{"compound": "ScCuSe₂", "space_group": "P4/mmm", "method": "MS1", "cell volume [Å³]": 77.72, "number of atoms in the cell": 4, "volume per atom [Å³]": 19.43}
{"compound": "AlFeBi₂O₆", "space_group": "Amm2", "method": "GGA-PBEsol", "remark": "not the ground state; doubtful: the cells may be in different spin or electronic states, so their differences needn't come from the stated change", "unit cell volume (Z = 2) [Å³]": 230.3, "volume per atom [Å³]": 11.52}
{"compound": "Hf₄C₃N", "space_group": "R3̄m", "method": "PET-OMat-S (machine-learned potential)", "volume of the unit cell (hexagonal axes, Z = 3) [Å³]": 296.1}
{"compound": "CuCo₂Ti₂", "space_group": "Immm", "method": "EAM (force field)", "unit cell volume (Z = 2) [Å³]": 144.4, "volume per atom [Å³]": 14.44}
{"compound": "TaTiZr₂Si₈", "space_group": "P2", "method": "GGA-PBEsol", "cell volume (Z = 1) [Å³]": 181.4, "volume per atom [Å³]": 15.12}
{"compound": "ZrAsS", "space_group": "Immm", "method": "r2SCAN+rVV10", "volume of the unit cell [Å³]": 230.0, "number of atoms in the cell": 12}
{"compound": "PdPt₇", "space_group": "Fm3̄m", "method": "r²SCAN", "conventional cell volume (32 atoms) [Å³]": 488.4}
{"compound": "Lu2Cu2MgS5", "space_group": "Cmcm", "method": "r2SCAN+rVV10", "cell volume V [Å³]": 712.4, "number of atoms in the cell": 40, "volume per atom [Å³]": 17.81}
{"compound": "Re₃MoC₂", "space_group": "P6̄m2", "method": "r²SCAN", "unit cell volume [Å³]": 140.0, "number of atoms in the cell": 12}
{"compound": "AlFe₃Co₂O₈", "space_group": "R3m", "method": "r2SCAN+U", "volume of the conventional unit cell (hexagonal axes) [Å³]": 438.5, "number of atoms in the cell": 42}
{"compound": "GaAsSiSe", "space_group": "P3m1", "method": "HSE06+D3(BJ)", "unit-cell volume [Å³]": 89.97, "number of atoms in the cell": 4, "volume per atom [Å³]": 22.49}
{"compound": "NaS₂", "space_group": "P3̄m1", "method": "PBE+D3(BJ)", "volume of the conventional unit cell (3 atoms) [Å³]": 55.95, "volume per atom [Å³]": 18.65}
{"compound": "SnCaBa", "space_group": "P4/nmm", "method": "GGA-PBEsol", "conventional cell volume (6 atoms) [Å³]": 223.7}
{"compound": "Hg₂STe", "space_group": "R3m", "method": "Stillinger-Weber (force field)", "cell volume V (hexagonal axes, 24 atoms) [Å³]": 696.2}
{"compound": "Fe₂TiC", "space_group": "P4/nmm", "method": "r2SCAN+rVV10", "volume of the conventional unit cell (Z = 2) [Å³]": 89.36}
{"compound": "AlGa₂P₂As", "space_group": "P3m1", "method": "PET-OMat-S (machine-learned potential)", "conventional cell volume [Å³]": 130.6, "number of atoms in the cell": 6, "volume per atom [Å³]": 21.77}